When InPt2ScSr in I-4m2 is calculated with DFT-r2SCAN, the ρλ along the worst axis is 17.3 ×10⁻¹⁶ Ω m². When the cubic AlSb (1 1 0) surface is calculated with r2SCAN+rVV10, the specific surface energy is 0.8 J m-2. When AlMo5W3 in Imm2 is calculated with PET-OMat-S (machine-learned potential), the min. optical phonon freq. at Γ (imag. as negative) is 113.7 cm⁻¹. We ran DFT-r2SCAN on Ni4SrAs3 in P4/mmm and found that its lightness (L*) is 76, its redness (a*) is 6, its colour coordinate b* is 15 and its CIELAB chroma C* is 16.